DFT results

Compound, Symmetry, Theory, Result
LuAl7C32N16H32Br24, "C2, no. 5", r2SCAN+D4, density 2.76 g cm⁻³; formation energy with respect to competing phases 208 meV per atom
Au4Pt5, "I4/mmm, no. 139", DFT-r2SCAN, density 20.07 g cm⁻³; formation energy with respect to competing phases 52 meV per atom; cohesive energy (E_coh) 4.63 eV/atom; electronic density of states at the Fermi level N(E_F) 0.63 per eV per atom
NiB3, P21, DFT-r2SCAN, density 4.91 g cm⁻³; formation energy with respect to competing phases 83 meV per atom; cohesive energy (E_coh) 5.85 eV/atom; electronic density of states at the Fermi level N(E_F) 0.28 per eV per atom
Ca3Co2O5, Amm2, r2SCAN+U, density 4.04 g cm⁻³; formation energy with respect to competing phases 57 meV per atom